Simulation summary

We ran DFT (r2SCAN) on Ga2Rh4NiFe (space group P4/mmm) and found that its density is 10.5 g/cm³. When Ir2Rh4Zr2B (space group I4/mmm) is calculated with DFT (r2SCAN), the absorption of a small sphere in water (400 to 700 nm) is 7.5 μm²/μm³ and the absorption of a small sphere in water (700 to 1350 nm) is 5.3 μm²/μm³. We ran r2SCAN+rVV10 on a film of P2_1/m Ir4Si5(100) on Cmcm BaPdS2(110) (remark: this method failed a lab check: work of separation) and found that its work of separation is 1.00 J/m². We ran DFT (r2SCAN) on the (010) surface of MgS2O7 (space group P-1) (ending in half a plane of Mg over O) and found that its filled surface states above valence top is 0.68 eV, its empty surface states below conduction bottom is 0.19 eV and its tensile surface stress averaged over directions is -0.1 N/m. When CsKHgO2 (space group I4mm) is calculated with TASK (remark: doubtful), the hole mass (harmonic mean over directions) is 1.932 m_e. We ran hybrid DFT (HSE06) on 2H-NbLiSe2 and found that its calculated least direct gap is 1.75 eV, its calculated band gap with spin-orbit coupling is 1.00 eV and its density is 5.99 g/cm³. We ran r2SCAN+rVV10 on a film of Fd-3m C(111) on Pnma SrCaSn(001) and found that its shortest distance across is 2.25 Å. We ran DFT (r2SCAN) on InRuCaGe2 (space group Pbcm) and found that its density is 6.13 g/cm³, its energy above competing phases is 176 meV/atom, its cohesive energy is 4.02 eV/atom and its states at Fermi level is 0.48 per eV per atom. We ran r2SCAN+rVV10 on AuAgRbBr6 (space group P1) and found that its field gradient Vzz (Rb) is -3.74 ×10²¹ V/m², its field gradient's asymmetry (Rb) is 0.30, its quadrupole coupling size (Rb) is 12.1 MHz and its highest NQR line (Rb) is 6.12 MHz. When La10As3Se7 (space group C2/m) is calculated with r2SCAN+rVV10, the plasma frequency is 4.31 eV, the rms Fermi velocity is 6.62 ×10⁵ m/s, the resistivity times mean free path is 18.2 ×10⁻¹⁶ Ω m², the lowest plasma frequency is 4.12 eV, the highest plasma frequency is 4.44 eV and the resistivity times mean free path along best axis is 17.5 ×10⁻¹⁶ Ω m². When Pb2Rb2O3 (space group I2_13) is calculated with DFT (r2SCAN), the mean Bader basin volume (Rb) is 26.6 Å³, the mean Bader basin volume (Pb) is 31.8 Å³ and the mean Bader basin volume (O) is 17.2 Å³. We ran r2SCAN+rVV10 on BiBa2F2 (space group I4/mmm) and found that its spin polarisation of the current, negative for the minority spin is 0.00 %, its root-mean-square Fermi velocity is 9.08 10⁵ m/s, its lowest plasma frequency of any direction is 0.06 eV, its resistivity times mean free path is 31.2 10⁻¹⁶ Ω m², its resistivity times mean free path, along the best axis is 20.8 10⁻¹⁶ Ω m² and its plasma frequency along a is 4.64 eV. When Ni4TiGeO8 (space group F-43m) is calculated with Boltzmann equation in r2SCAN+U (remark: without scattering by spins), the ratio of the best direction's lattice thermal conductivity to the worst's at 300 K by the Boltzmann equation in r2SCAN+U is 1.00, the lattice thermal conductivity in its worst direction at 300 K by the Boltzmann equation in r2SCAN+U is 26.46 W/(m K), the mean lattice thermal conductivity at 300 K by the Boltzmann equation in r2SCAN+U is 26.46 W/(m K) and the mean lattice thermal conductivity in r2SCAN+U at 300 K in grains of 20 nm is 6.18 W/(m K). When SrRhAs2 (space group Cmcm) is calculated with DFT (r2SCAN), the interband ε2 (3 eV) is 7.6 and the interband ε2 (5 eV) is 7.9. When Li4ZnP2O8 (space group P2_1/c) is calculated with DFT (r2SCAN), the gap slope with pressure is 56.1 meV/GPa, the calculated gap slope with log volume is -3.66 eV, the calculated least direct gap slope with log volume is -3.66 eV and the hydrostatic bulk modulus is 65.2 GPa. When In2Au4Sb (space group P2_1/m) is calculated with r2SCAN+D3(BJ)-ATM, the density of states within about 0.4 eV of the Fermi level is 0.387 states/eV per atom. We ran DFT (r2SCAN) on In2Ta (space group P6_222) and found that its density of states within about 0.2 eV of the Fermi level is 0.649 states/eV per atom. When ScY3O6 (space group Ia-3) is calculated with hybrid DFT (HSE06), the calculated band gap is 5.40 eV. When the V3C2 (10-10) surface (space group R-3c) (outermost layer V3C2, subsurface V3C2) is calculated with DFT (r2SCAN), the tensile surface stress averaged over directions is 0.4 N/m. When the S_N defect in P4ON6 (space group Pnnm) (8h site at (0.18, 0.88, 0.3)) is calculated with DD-RSH-CAM, the transition level above valence band (+1/-1) is 4.50 eV and the transition level below conduction band (+1/-1) is 3.23 eV. When the (Sc_Si + Cl_C) complex in 4H-SiC is calculated with hybrid DFT (HSE06), the transition level above valence band (-1/-2) is 3.04 eV and the transition level below conduction band (-1/-2) is 0.10 eV. When hole carriers in HfSiSe (space group P4/nmm) is calculated with HSE06 + spin-orbit coupling, the Seebeck coefficient at 300 K (doping 1e+18 per cm³) is -3 μV/K, the Seebeck coefficient at 300 K (doping 1e+19 per cm³) is -3 μV/K and the Seebeck coefficient at 300 K (doping 1e+21 per cm³) is -4 μV/K. We ran DFT (PBEsol) on ZnAuLi3 (space group C2/c) (lattice fixed to that of Pd3AuZn) and found that its density of states within about 0.2 eV of the Fermi level is 0.329 states/eV per atom. When half-Heusler BiPdLa is calculated with r2SCAN0, the bulk modulus is 80 GPa.